First-principles data

Task: estimate the GGA-PBE result for YLiOSe in P3m1.
Answer: unit cell volume (Z = 1) 76.70 Å³ and volume per atom 19.17 Å³